1. TmFe4Si2 (P42/mnm), (100) surface, 3.5 Å film: PBEsol work function φ 4.4 eV
2. Mg2In (Pmmn): MACE-MPA-0 (machine-learned potential) lowest optical phonon frequency at Γ (imaginary shown as negative) 42.66 1/cm
3. Mg3WN4 (magnesium tungsten nitride) (Pmn2_1, #31): HSE06 calculated smallest direct gap 4.98 eV, calculated Eg^SOC 4.81 eV
4. KMgMoF6 (potassium magnesium molybdenum fluoride) (Imma, #74): r2SCAN+U magnitude of the Mg quadrupole coupling constant 9.47 MHz, highest ν_NQR(Mg) 2.83 MHz, electric field gradient Vzz at Mo -4.76 ×10²¹ V/m², electric field gradient asymmetry η at the molybdenum nucleus 0.73, magnitude of the Mo quadrupole coupling constant 2.53 MHz, highest ν_NQR(Mo) 0.701 MHz
5. Sc-W-Ru compound Sc4WRu5 (P4/mmm, #123): r²SCAN (remark: metallic, and in good metals electrons carry most of the heat) Pugh's ratio B/G 2.20, speed of longitudinal sound waves 5.51 km s⁻¹, vt 2.93 km s⁻¹, average sound velocity 3.27 km s⁻¹, TD 387 K, minimum lattice thermal conductivity 1.0 W m-1 K-1
6. Ba-Pr-Pt compound Ba2PrPt (P4/nmm, #129), (001)-oriented surface: r2SCAN+rVV10 surface energy σ 0.4 J m⁻²
7. Ag2MgSiS4 (I-42m, #121): r²SCAN shortest Si–S bond length 2.14 Å, shortest Mg–S bond length 2.48 Å, shortest Ag–S bond length 2.54 Å
8. Ag2HfF6 (P-62m), interstitial Ag: r2SCAN with HSE06 band edges zero-phonon line for hole capture in charge state -1 3.29 eV, reorganisation energy λ for hole capture by a centre of charge -1 0.80 eV, average phonon energy for hole capture in charge state -1 37 meV, lower bound to the Huang-Rhys S factor for hole capture at a centre in charge state -1 21.7, classical barrier for nonradiative hole capture in charge state -1 1.94 eV, luminescence band maximum for radiative capture of a hole by the defect with charge -1 2.49 eV